DFT results

CeBaCl5 (space group C2/c, #15); r2SCAN+U; nearest-neighbour bond length d(Ce–Cl) 2.84 Å; nearest-neighbour bond length d(Ba–Cl) 3.20 Å
Pd3Sc2Si (space group P63/mmc, #194); r2SCAN meta-GGA; ρλ figure of merit along the worst transport axis 27.0 ×10⁻¹⁶ Ω m²
Ni3Pt4 (space group R3), (21-31) surface; GGA-PBEsol; E_surf 1.96 J m-2
Ru2Y2Ge (space group C2/c, #15); r2SCAN meta-GGA; volume per atom 20.1 A^3/atom